Q: What does PET-OMat-S (machine-learned potential) give for LaN<sub>2</sub>SeTa (#99)?
A: The V/N is 19.2 Å³ per atom.